First-principles data

Sr2Ni3 (space group No. 164), (10-10) facet, 7.0 Å thick layer / PBEsol+DMFT / electronic heat capacity coefficient γ: 40.290 mJ/(mol K²)
a-ZnHfSnOx (Zn:Hf:Sn = 74:15:11) / r²SCAN+rVV10 (remark: a learned potential made the glass) / vibrational entropy at 300 K: 2.72 k_B per atom / zero-point energy: 60.3 meV/atom
Ag7Se2S2 (space group No. 8) / r2SCAN meta-GGA / energy above hull: 31 meV/atom / cohesive energy: 2.92 eV/atom / states at Fermi level: 0.39 per eV per atom / unenhanced Sommerfeld coefficient: 10.1 mJ/(mol K²) / density: 6.97 g/cm³
BiCuO4 (space group No. 65), +1% biaxial (001) strain at constant perpendicular cell length / PBEsol+DMFT / electronic heat capacity coefficient γ: 9.432 mJ/(mol K²)
ZrSnSeS3 (space group No. 31) / r²SCAN+rVV10 / isochoric heat capacity (50 K): 41.4 J/(mol K) / isochoric heat capacity (100 K): 86.4 J/(mol K) / isochoric heat capacity (200 K): 126.6 J/(mol K) / isochoric heat capacity (298 K): 138.6 J/(mol K) / isochoric heat capacity (600 K): 146.4 J/(mol K) / isochoric heat capacity (1000 K): 148.8 J/(mol K)
NaLiSe (space group No. 62) / r2SCAN meta-GGA / vibrational entropy (50 K): 8.4 J/(mol K) / vibrational entropy (100 K): 29.7 J/(mol K) / vibrational entropy (200 K): 66.6 J/(mol K) / vibrational entropy (298 K): 92.7 J/(mol K) / vibrational entropy (600 K): 142.5 J/(mol K) / vibrational entropy (1000 K): 180.3 J/(mol K)
Bi-doped NiAl3 (Bi on 2/24 Al sites) / r2SCAN meta-GGA (remark: it fails the test of stability) / volume change on forming from the elements: -4.57 % / heat of formation: -0.307 eV/atom / energy above competing phases: 0.10 eV/atom
Bi2FeAlO6 (space group No. 146) / r²SCAN+U / vibrational entropy (50 K): 22 J/(mol K) / vibrational entropy (100 K): 63 J/(mol K) / vibrational entropy (200 K): 147 J/(mol K) / vibrational entropy (298 K): 219 J/(mol K) / vibrational entropy (600 K): 372 J/(mol K) / vibrational entropy (1000 K): 494 J/(mol K)
ZnNiSb2 (space group No. 164) / PBEsol+DMFT / electronic heat capacity coefficient γ: 4.172 mJ/(mol K²)
RhGa3P2 (space group No. 8) / PET-MAD, harmonic, at constant volume, on a structure that the potential relaxed and DFT didn't / harmonic heat capacity at 298 K by a learned potential: 135.0 J/(mol K)
TlCr3S5 (space group No. 12) / r2SCAN meta-GGA / isochoric heat capacity (50 K): 44.1 J/(mol K) / isochoric heat capacity (100 K): 105.3 J/(mol K) / isochoric heat capacity (200 K): 176.4 J/(mol K) / isochoric heat capacity (298 K): 200.7 J/(mol K) / isochoric heat capacity (600 K): 217.8 J/(mol K) / isochoric heat capacity (1000 K): 222.3 J/(mol K)
ZrMnAu6 (space group No. 12) / r2SCAN meta-GGA / energy above hull: 47 meV/atom / cohesive energy: 4.04 eV/atom / states at Fermi level: 0.36 per eV per atom / unenhanced Sommerfeld coefficient: 6.88 mJ/(mol K²) / density: 15.59 g/cm³ / formation energy with spin-orbit coupling: -0.374 eV/atom
Ta4RhFe3 (space group P4/mmm), +2.25% shear strain between [100] and [001] / PBEsol+DMFT / electronic heat capacity coefficient γ: 66.952 mJ/(mol K²)
Cs2TlCu2Br7 (space group No. 139) / r²SCAN+rVV10 / energy above hull: 33 meV/atom / cohesive energy: 2.94 eV/atom / states at Fermi level: 0.21 per eV per atom / unenhanced Sommerfeld coefficient: 6.0 mJ/(mol K²) / density: 5.32 g/cm³ / formation energy with spin-orbit coupling: -1.040 eV/atom
BaLaNi2 (space group No. 38) / r2SCAN meta-GGA / energy above hull: 153 meV/atom / cohesive energy: 3.87 eV/atom / states at Fermi level: 1.01 per eV per atom / unenhanced Sommerfeld coefficient: 9.48 mJ/(mol K²) / density: 5.95 g/cm³
PtCoNi (space group P3m1) / PBEsol+DMFT / electronic heat capacity coefficient γ: 71.37 mJ/(mol K²)
MgPt3Si2 (space group C2/m) / r2SCAN meta-GGA / energy above hull: 74 meV/atom / cohesive energy: 5.42 eV/atom / states at Fermi level: 0.28 per eV per atom / unenhanced Sommerfeld coefficient: 4.02 mJ/(mol K²) / density: 11.49 g/cm³ / formation energy with spin-orbit coupling: -0.710 eV/atom
DyFe6Sn6 (space group No. 63) / r2SCAN meta-GGA / energy above hull: 67 meV/atom / states at Fermi level: 0.36 per eV per atom / unenhanced Sommerfeld coefficient: 11.0 mJ/(mol K²) / density: 8.85 g/cm³ / net moment without 4f moments: 0.00 μB per formula unit
Ca5C4S (space group Cm) / r2SCAN meta-GGA / energy above hull: 119 meV/atom / cohesive energy: 4.94 eV/atom / states at Fermi level: 0.37 per eV per atom / unenhanced Sommerfeld coefficient: 8.8 mJ/(mol K²) / density: 2.05 g/cm³
Ni3Co3Ga2 (space group No. 47) / PBEsol+DMFT / electronic heat capacity coefficient γ: 90.96 mJ/(mol K²)
Y2Ir2Co (space group Immm), at 15 GPa / PBEsol+DMFT / electronic heat capacity coefficient γ: 31.695 mJ/(mol K²)
a-(Hf0.56Zr0.44)O2 / r²SCAN+rVV10 (remark: a learned potential made the glass) / vibrational entropy at 300 K: 2.36 k_B per atom / zero-point energy: 67.9 meV/atom
ThRu3Si2 (space group No. 191) / r2SCAN meta-GGA / energy above hull: 56 meV/atom / cohesive energy: 6.47 eV/atom / states at Fermi level: 0.52 per eV per atom / unenhanced Sommerfeld coefficient: 7.32 mJ/(mol K²) / density: 10 g/cm³ / formation energy with spin-orbit coupling: -0.775 eV/atom
Mn2Pd8Sb (space group C2/m) / r2SCAN meta-GGA / energy above hull: 18 meV/atom / cohesive energy: 4.19 eV/atom / states at Fermi level: 0.35 per eV per atom / unenhanced Sommerfeld coefficient: 9.0 mJ/(mol K²) / density: 10.63 g/cm³ / formation energy with spin-orbit coupling: -0.389 eV/atom
Y2Rh2Cu (space group No. 15) / r2SCAN meta-GGA / energy above hull: 53 meV/atom / cohesive energy: 5.26 eV/atom / states at Fermi level: 0.45 per eV per atom / unenhanced Sommerfeld coefficient: 5.30 mJ/(mol K²) / density: 7.74 g/cm³
FeAsO (space group No. 14) / r2SCAN meta-GGA / energy above hull: 405 meV/atom / cohesive energy: 4.04 eV/atom / states at Fermi level: 0.21 per eV per atom / unenhanced Sommerfeld coefficient: 1.47 mJ/(mol K²) / density: 6.15 g/cm³
VOF3 (space group P21/c) / r²SCAN+rVV10 / isochoric heat capacity (50 K): 21.0 J/(mol K) / isochoric heat capacity (100 K): 46.5 J/(mol K) / isochoric heat capacity (200 K): 78.5 J/(mol K) / isochoric heat capacity (298 K): 94.5 J/(mol K) / isochoric heat capacity (600 K): 114.0 J/(mol K) / isochoric heat capacity (1000 K): 120.5 J/(mol K)
V6CrSi (space group No. 38) / r2SCAN meta-GGA / energy above hull: 63 meV/atom / cohesive energy: 4.72 eV/atom / states at Fermi level: 0.89 per eV per atom / unenhanced Sommerfeld coefficient: 16.80 mJ/(mol K²) / density: 6.28 g/cm³
CaAu6Al3 (space group No. 1) / r2SCAN meta-GGA / energy above hull: 84 meV/atom / cohesive energy: 3.80 eV/atom / states at Fermi level: 0.34 per eV per atom / unenhanced Sommerfeld coefficient: 8.0 mJ/(mol K²) / density: 11.25 g/cm³ / formation energy with spin-orbit coupling: -0.474 eV/atom
Tb4FeGa12 (space group Im-3m) / r2SCAN meta-GGA / energy above hull: 9 meV/atom / states at Fermi level: 0.25 per eV per atom / unenhanced Sommerfeld coefficient: 9.9 mJ/(mol K²) / density: 8.11 g/cm³ / net moment without 4f moments: 1.94 μB per formula unit
MnB4 (space group Pnnm) / PBEsol+DMFT / electronic heat capacity coefficient γ: 8.890 mJ/(mol K²)
La2Ni2O5 (space group No. 84) / r²SCAN+U / vibrational entropy (50 K): 11.7 J/(mol K) / vibrational entropy (100 K): 44.1 J/(mol K) / vibrational entropy (200 K): 118.8 J/(mol K) / vibrational entropy (298 K): 183.6 J/(mol K) / vibrational entropy (600 K): 321.3 J/(mol K) / vibrational entropy (1000 K): 432.0 J/(mol K)